Computed values

Task: estimate the SCAN result for SnTl2H5F [I4mm] (remark: doubtful).
Answer: hole effective mass (harmonic mean over directions) 0.946 m₀

Task: estimate the PBEsol result for AuAgSr2O4 [C2/m] (remark: doubtful).
Answer: hole effective mass (harmonic mean over directions) 1.303 m₀

Task: estimate the GLLB-SC result for C6Al2Cl10N2S4 [P-1] (at a pressure of 1.5 GPa) (remark: doubtful).
Answer: hole effective mass (harmonic mean over directions) 4.298 m₀

Q: What does PBEsol give for NaKCsAs [P-3m1] (remark: doubtful)?
A: The hole effective mass (harmonic mean over directions) is 1.005 m₀.

Q: What does TASK give for krypton [P63/mmc] (uniaxial strain ∥ [1-100]: -1%) (remark: doubtful)?
A: The hole effective mass (harmonic mean over directions) is 3.918 m₀.

Q: What does WC give for PdCaAs2O6 [R3] (remark: doubtful)?
A: The hole effective mass (harmonic mean over directions) is 6.589 m₀.

Q: What does PBEsol give for K4SeTe [P4/mmm] (remark: doubtful)?
A: The hole effective mass (harmonic mean over directions) is 2.342 m₀.

Task: estimate the LDA result for Bi2SO6 [C2/c].
Answer: hole effective mass (harmonic mean over directions) 1.276 m₀

Q: What does r2SCAN give for AgAlTe2 [P3m1] (remark: doubtful: the gap is so narrow that the bands may be inverted)?
A: The hole effective mass (harmonic mean over directions) is 0.364 m₀.

Task: estimate the HSE06 result for Zn12SbAs7O24 [P1] (remark: doubtful).
Answer: hole effective mass (harmonic mean over directions) 3.356 m₀

Q: What does MVS give for BiAsTe3 [P21/m]?
A: The hole effective mass (harmonic mean over directions) is 0.497 m₀.

Task: estimate the r2SCAN+D3(BJ) result for sodium triniobate [C2/c] (remark: doubtful).
Answer: hole effective mass (harmonic mean over directions) 2.123 m₀

Task: estimate the r2SCAN+rVV10 result for H2Ca2O3 [P-3m1] (-1.6% uniaxial strain along [11-20]) (remark: doubtful).
Answer: hole effective mass (harmonic mean over directions) 1.496 m₀

Task: estimate the LDA result for KIBr2 [P63/mmc].
Answer: hole effective mass (harmonic mean over directions) 1.562 m₀, c11 11.87 GPa, c12 10.04 GPa, c13 15.11 GPa and c33 31.71 GPa

Q: What does r2SCAN give for UH2O4 [Cmce]?
A: The hole effective mass (harmonic mean over directions) is 1.785 m₀.

Task: estimate the PBEsol result for TlNbO4 [P2/c] (remark: doubtful).
Answer: hole effective mass (harmonic mean over directions) 1.285 m₀